[r²SCAN with HSE06 band edges] SrCaSi (Pnma), substitutional N impurity at the Si site (N_Si): zero-phonon energy for hole capture at a centre of charge 0 = 0.68 eV, relaxation energy for hole capture in charge state 0 = 0.26 eV, mean phonon energy Eph for capture of a hole by the 0 charge state = 30 meV, lower limit of the Huang-Rhys parameter for hole capture at q = 0 = 8.7, classical activation energy for non-radiative capture of a hole by the defect with charge 0 = 0.17 eV, PL band maximum ħω_max for radiative capture of a VBM hole in charge state 0 = 0.42 eV
[r²SCAN with HSE06 band edges] aragonite (calcium carbonate), substitutional F impurity at the O site (F_O), site 4c at 0.1 0.25 0.58 (remark: further charges may be stable): zero-phonon transition energy for electron capture by the q = 0 defect = 3.36 eV, relaxation energy for electron capture in charge state 0 = 2.95 eV, average phonon energy ⟨ħω⟩ for electron trapping at a defect of charge 0 = 77 meV, HR factor S, lower limit (e⁻ capture, charge state 0) = 38.4, classical electron capture barrier ΔEb (initial charge 0) = 0.01 eV
[r²SCAN+rVV10 with HSE06 band edges] InSbS3 (Pnma), S antisite on the In site (S_In): zero-phonon energy for hole capture at a centre of charge 0 = 1.40 eV, relaxation energy for hole capture in charge state 0 = 0.77 eV, mean phonon energy Eph for capture of a hole by the 0 charge state = 15 meV, lower limit of the Huang-Rhys parameter for hole capture at q = 0 = 50.0, classical activation energy for non-radiative capture of a hole by the defect with charge 0 = 0.13 eV, PL band maximum ħω_max for radiative capture of a VBM hole in charge state 0 = 0.63 eV
[r²SCAN with HSE06 band edges] dimagnesium silicate (Mg2SiO4) (Cmc21), substitutional Al impurity at the Si site (Al_Si) (remark: further charges may be stable): zero-phonon transition energy for electron capture by the q = 0 defect = 5.21 eV, relaxation energy for electron capture in charge state 0 = 1.46 eV, average phonon energy ⟨ħω⟩ for electron trapping at a defect of charge 0 = 70 meV, HR factor S, lower limit (e⁻ capture, charge state 0) = 20.8, classical electron capture barrier ΔEb (initial charge 0) = 2.40 eV, PL peak position for radiative electron capture by the 0 charge state = 3.75 eV
[r²SCAN+rVV10 with HSE06 band edges] BaTeS3 (Pnma), H interstitial (H_i): zero-phonon energy for hole capture at a centre of charge -1 = 1.47 eV, relaxation energy for hole capture in charge state -1 = 0.49 eV, PL band maximum ħω_max for radiative capture of a VBM hole in charge state -1 = 0.98 eV, spectral width of the emission at T = 300 K (h⁺ capture, initial q = -1) = 0.39 eV
[r²SCAN with HSE06 band edges] LiGeBO4 (I-4), B vacancy (remark: further charges may be stable): zero-phonon transition energy for electron capture by the q = 0 defect = 4.03 eV, relaxation energy for electron capture in charge state 0 = 1.96 eV, average phonon energy ⟨ħω⟩ for electron trapping at a defect of charge 0 = 59 meV, classical electron capture barrier ΔEb (initial charge 0) = 0.55 eV, PL peak position for radiative electron capture by the 0 charge state = 2.07 eV, 300 K emission peak width (FWHM) for capture of a CBM electron by the 0 charge state = 0.89 eV
[r²SCAN with HSE06 band edges] AgZnPO4 (P21), O vacancy, site 2a at 0.23 0.17 0.68 (remark: further charges may be stable): zero-phonon transition energy for electron capture by the q = +2 defect = 2.23 eV, relaxation energy for electron capture in charge state +2 = 1.26 eV, average phonon energy ⟨ħω⟩ for electron trapping at a defect of charge +2 = 48 meV, classical electron capture barrier ΔEb (initial charge +2) = 0.19 eV, PL peak position for radiative electron capture by the +2 charge state = 0.98 eV, 300 K emission peak width (FWHM) for capture of a CBM electron by the +2 charge state = 0.68 eV
[r²SCAN with HSE06 band edges] CuNbS3 (Pnma), Nb antisite on the Cu site (Nb_Cu) (remark: further charges may be stable): zero-phonon energy for hole capture at a centre of charge +1 = 0.56 eV
[r²SCAN with HSE06 band edges] zinc monosulfide (ZnS) (P3m1), H interstitial (H_i): zero-phonon energy for hole capture at a centre of charge -1 = 1.72 eV, relaxation energy for hole capture in charge state -1 = 0.75 eV, mean phonon energy Eph for capture of a hole by the -1 charge state = 23 meV, lower limit of the Huang-Rhys parameter for hole capture at q = -1 = 33.3, classical activation energy for non-radiative capture of a hole by the defect with charge -1 = 0.31 eV, PL band maximum ħω_max for radiative capture of a VBM hole in charge state -1 = 0.97 eV
[r²SCAN with HSE06 band edges] Al2CS (I-42d), substitutional Co impurity at the Al site (Co_Al): zero-phonon energy for hole capture at a centre of charge -1 = 1.75 eV, relaxation energy for hole capture in charge state -1 = 0.31 eV, mean phonon energy Eph for capture of a hole by the -1 charge state = 63 meV, lower limit of the Huang-Rhys parameter for hole capture at q = -1 = 5.0, classical activation energy for non-radiative capture of a hole by the defect with charge -1 = 1.66 eV, PL band maximum ħω_max for radiative capture of a VBM hole in charge state -1 = 1.44 eV
[r²SCAN+rVV10 with HSE06 band edges] ordered CdTe0.5Se0.5 (P-4m2), Se antisite on the Cd site (Se_Cd) (remark: further charges may be stable): zero-phonon transition energy for electron capture by the q = +1 defect = 1.19 eV, relaxation energy for electron capture in charge state +1 = 0.50 eV, average phonon energy ⟨ħω⟩ for electron trapping at a defect of charge +1 = 15 meV, HR factor S, lower limit (e⁻ capture, charge state +1) = 32.9, classical electron capture barrier ΔEb (initial charge +1) = 0.24 eV, PL peak position for radiative electron capture by the +1 charge state = 0.69 eV
[r²SCAN with HSE06 band edges] Ba2SrO3 (Immm), substitutional Cr impurity at the Sr site (Cr_Sr): zero-phonon transition energy for electron capture by the q = +3 defect = 2.23 eV, relaxation energy for electron capture in charge state +3 = 1.12 eV, average phonon energy ⟨ħω⟩ for electron trapping at a defect of charge +3 = 84 meV, HR factor S, lower limit (e⁻ capture, charge state +3) = 13.4, classical electron capture barrier ΔEb (initial charge +3) = 0.27 eV, PL peak position for radiative electron capture by the +3 charge state = 1.10 eV